Ni₂Ga₃ (space group P3̄m1) | DFT (LDA) | conventional cell volume 65.71 Å³ | number of formula units Z 1 | volume per atom 13.14 Å³
TiAs₂O₆Cl₂ (space group P3̄) | rVV10 | unit-cell volume 218.4 Å³ | number of atoms in the cell 11
CsAuTe₂Se (space group C2/c) | PET-OMat-S (machine-learned potential) | unit cell volume (20 atoms) 804.5 Å³
Zn₄SnS₅ (space group I4/mmm) | hybrid DFT (HSE06) | cell volume V (Z = 2) 361.0 Å³ | volume per atom 18.05 Å³
ZrNb₃CrN₅ (space group R3m) | MACE-MPA-0 (machine-learned potential) | unit cell volume (hexagonal axes) 322.2 Å³ | number of atoms in the cell 30
Pb4GeSn3 (space group Amm2) | r2SCAN+rVV10 | unit-cell volume (16 atoms) 579.3 Å³
CuBi₂O₆ (space group P4₂/mnm) | DFT (r2SCAN) | unit-cell volume (Z = 2) 229.1 Å³ | volume per atom 12.73 Å³
TaO(AsO₄) (space group C2/c) | DFT (r2SCAN) | unit cell volume (Z = 4) 380.5 Å³
Sc₆AsSe₅ (space group C2/m) | DFT (r2SCAN) | cell volume V 491.5 Å³ | number of atoms in the cell 24
natrite (soda ash) | DFT (r2SCAN) | cell volume V (Z = 4) 269.5 Å³ | volume per atom 11.23 Å³
CuAs₂O₆ (space group C2/m) | DFT (r2SCAN) | cell volume (Z = 2) 178.7 Å³
Ag₄HF₃ (space group Pm3̄m) | AM05 | unit cell volume (8 atoms) 111.9 Å³ | volume per atom 13.99 Å³
lithium gallium oxide (space group Pna2₁) | DFT (r2SCAN) | unit cell volume 171.5 Å³ | number of formula units Z 4
K₃Au₅Tl (space group Imma) | DFT (r2SCAN) | cell volume V (Z = 4) 949.7 Å³
TiNbRu (space group I4mm) | PET-MAD-S 1.6 (machine-learned potential) | unit cell volume (Z = 2) 95.86 Å³
AgGaP₂Se₆ (space group P3̄1c) | HSE06+D3 | volume of the conventional unit cell (Z = 2) 480.0 Å³ | volume per atom 24.00 Å³
rock-salt niobium mononitride | DFT (PBE) | unit cell volume (8 atoms) 85.74 Å³ | volume per atom 10.72 Å³
C14H10N4O4 (space group P-1) | rVV10 | unit cell volume (32 atoms) 325.2 Å³
RbLa₂InGeTe₂ (space group P6₃/mmc) | r2SCAN+rVV10 | volume of the unit cell 480.2 Å³ | number of atoms in the cell 14 | volume per atom 34.30 Å³
MnNi₅ (space group P6̄2m) | PET-OMat-S (machine-learned potential) | conventional cell volume (Z = 1) 66.64 Å³ | volume per atom 11.11 Å³
SnGe₄Si (space group Imm2) | DFT (PBEsol) | conventional cell volume 290.8 Å³ | number of atoms in the cell 12
Th₅ScSi₄ (space group P4/m) | DFT (r2SCAN) | volume of the unit cell 249.3 Å³ | number of atoms in the cell 10
O1-NiO2 (space group P-3m1) | r2SCAN+rVV10 | unit cell volume (3 atoms) 28.85 Å³
WSiC₂ (space group P3m1) | PET-MAD-S 1.6 (machine-learned potential) | cell volume V 91.57 Å³ | number of formula units Z 2 | volume per atom 11.45 Å³